DFT results

Crystal; Symmetry; Method; Lightness (L*); a*; CIE 1976 b* coordinate; CIE 1976 a,b chroma
Sc₂ZrNi₄Ge₂Si₂; Immm, orthorhombic; r²SCAN; 76; -2; 6; 7
Y2Co2Ag; P4/mbm; r²SCAN; 78; 0.00; 0.00; 0.00
CaCoGe₃; I4mm, tetragonal; r²SCAN; 78; 0.00; -1; 1
La2Pt4Ga3Si; P-4m2; r²SCAN; 75; 7; 1; 7
EuZnGe; P6₃/mmc, hexagonal; r²SCAN; 74; -2; 5; 5
Ta₄VW₅; P4/mmm, tetragonal; r²SCAN; 77; 1; 0.00; 1
ThCoSn; P-62m; r²SCAN; 78; 1; -2; 2
Ba₂AlSn₂; C2/m, monoclinic; r²SCAN; 73; -2; 3; 4
Ti₄NbSiSb₂; I4/mcm, tetragonal; r²SCAN; 74; 3; 0.00; 3
ZrTa₂Nb; P4/mmm, tetragonal; r²SCAN; 77; 8; 3; 9
BaCaMgGa; F4̄3m, cubic; r²SCAN; 84; -5; 0.00; 5
LaMgCu₁₀; Pmmm, orthorhombic; r²SCAN; 83; 3; 7; 7
Ta₂VB₆; P6/mmm, hexagonal; r²SCAN; 85; 0.00; 10; 10
BaAgSe₂; P4/nmm, tetragonal; r2SCAN+rVV10; 45; 12; -10; 16
BaPd₄In₄; I4/m, tetragonal; r²SCAN; 73; 11; -2; 11
ScCo6Ge4Si2; P6/mmm; r²SCAN; 69; 1; -11; 11